Calculated properties

Formula  Space group  Case  Method  Remark  γ_surf [J/m2]
In3Ni2  P-3m1  (11-20) slab, slab thickness = 8.7 Å  SevenNet-0 (machine-learned potential)  -  0.64
ZrNiAl  P-62m  (10-10) surface, 11.8 Å film  r²SCAN  -  2.28
Al7P5Se3  P3m1  (21-30) slab  r²SCAN+rVV10  may be polar  1.02
alpha-PbO2-type magnesium difluoride  -  (010) slab, slab thickness = 11.1 Å  HSE  -  0.75
KRbSiO3  Ama2  (001) slab  r²SCAN  -  0.26
Zr3Ru4In  R-3m  (10-10) surface  r²SCAN  -  2.38
Hg2CdSe2S  Cmc21  (100) surface  r²SCAN+rVV10  -  0.28
Ag15Sr2Na2  R-3m  (01-15) slab  GGA-PBEsol  -  0.88